Simulation summary

DFT (r2SCAN) gives ZnCdGeSiO6 [R3] a cell volume V (hexagonal axes) of 307.0 Å³ and a number of formula units Z of 3.

DFT (r2SCAN) predicts that rhombohedral MgCd$_2$Zn$_2$O$_5$ [R3m] has a cell volume V (hexagonal axes) of 403.6 Å³, a number of formula units Z of 3 and a volume per atom of 13.45 Å³.

DFT (r2SCAN) predicts that orthorhombic Ag$_2$SiO$_3$ [Cmc2$_1$] has a cell volume V of 331.0 Å³, a number of formula units Z of 4 and a volume per atom of 13.79 Å³.

DFT-PBEsol predicts that tetragonal Y$_4$Pd$_3$Al$_{16}$ [P4/mmm] has a cell volume V (Z = 1) of 416.8 Å³.

DFT (r2SCAN) gives Cl1 Mo1 O4 Tb1 [C2/m] a cell volume V of 487.2 Å³ and a number of formula units Z of 4.

HSE12s gives Al1 Ga1 La2 Si4 [Amm2] a cell volume V of 326.2 Å³ and a number of formula units Z of 2.

DFT-PBEsol predicts that TaNbBi2P2 [Pm] has a cell volume V of 242.9 Å³, a number of formula units Z of 2 and a volume per atom of 20.24 Å³.

PET-OMat-S (machine-learned potential) predicts that tetragonal LuBa$_2$Cu$_3$O$_6$ [P4/mmm] has a cell volume V of 180.4 Å³, a number of formula units Z of 1 and a volume per atom of 15.04 Å³.

r2SCAN+rVV10 predicts that SrGd2O4 [Pnma] has a cell volume V of 417.2 Å³ and a number of formula units Z of 4.

vdW-DF-cx predicts that tetragonal HgI [I4/mmm] (remark: doubtful: it relaxed to a cell whose proportions differ from the given one's by over 8%) has a cell volume V (8 atoms) of 267.1 Å³.

EAM (force field) predicts that cubic CoCu [Pm$\bar{3}$m] has a cell volume V of 23.36 Å³ and a number of atoms in the cell of 2.

hybrid DFT (HSE06) gives orthorhombic Si$_2$(CN$_2$)N$_2$ [Aea2] a cell volume V (28 atoms) of 370.4 Å³.

DFT (r2SCAN) gives tetragonal CaNbIr [P4/nmm] a cell volume V of 140.5 Å³ and a number of formula units Z of 2.

DFT (r2SCAN) predicts that zircon LuVO$_4$ has a cell volume V (24 atoms) of 306.0 Å³.

DFT-PBE gives tetragonal Mo$_5$Si$_2$P [I4/mcm] a cell volume V of 456.0 Å³ and a number of atoms in the cell of 32.

HSE06+D3 predicts that triclinic C$_{12}$H$_4$P$_2$Se$_2$ [P$\bar{1}$] has a cell volume V (Z = 2) of 617.2 Å³.

DFT-PBEsol predicts that MgZnAlNbO6 [R3] has a cell volume V (hexagonal axes) of 301.5 Å³, a number of atoms in the cell of 30 and a volume per atom of 10.05 Å³.

PET-OMat-S+D3(BJ) (machine-learned potential) gives monoclinic Bi$_4$Se$_4$I$_3$Br [Cm] a cell volume V of 813.2 Å³ and a number of atoms in the cell of 24.

PET-OMat-S+D3(BJ) (machine-learned potential) predicts that trigonal MgCd$_2$ZnTe$_4$ [P3m1] has a cell volume V of 260.8 Å³ and a number of formula units Z of 1.

r2SCAN+rVV10 predicts that P2 S7 U1 [Fddd] has a cell volume V of 4114 Å³ and a number of formula units Z of 16.

r2SCAN+rVV10 predicts that TlCaInSe3 [Cmcm] has a cell volume V (Z = 4) of 697.2 Å³.

optB88-vdW predicts that orthorhombic ordered Ta$_{0.5}$Nb$_{0.5}$N [Pmm2] has a cell volume V (8 atoms) of 87.92 Å³.

DFT (r2SCAN) predicts that monoclinic Rb$_2$CaSi$_4$ [P2$_1$/m] has a cell volume V (14 atoms) of 419.2 Å³.

rev-vdW-DF2 predicts that AlB5As6 [Pm] has a cell volume V of 184.2 Å³ and a number of atoms in the cell of 12.

hybrid DFT (HSE06) gives SrPtAgGe2 [I-4m2] a cell volume V of 206.0 Å³ and a number of formula units Z of 2.

SCAN predicts that hexagonal SrCdSi [P6$_3$/mmc] has a cell volume V of 157.5 Å³ and a number of formula units Z of 2.

DFT-PBEsol gives monoclinic Pd$_{10}$CdNi [C2/m] a cell volume V of 349.7 Å³ and a number of formula units Z of 2.

PET-MAD-S 1.6 (machine-learned potential) gives hexagonal Ba$_2$Zn$_2$SiGe [P$\bar{6}$m2] a cell volume V (6 atoms) of 162.7 Å³.

Stillinger-Weber (force field) predicts that Cd4Hg2Se2TeS3 [C2] has a cell volume V (24 atoms) of 655.1 Å³.

PET-OMat-S (machine-learned potential) gives K2BiSbS4 [C2/m] a cell volume V (Z = 2) of 435.4 Å³.

DFT (r2SCAN) gives monoclinic Sr$_5$IrAg [C2/c] a cell volume V of 1237 Å³ and a number of atoms in the cell of 28.

DFT-PBE gives cubic Zr$_3$Pb [Pm$\bar{3}$m] a cell volume V (Z = 1) of 91.88 Å³ and a volume per atom of 22.97 Å³.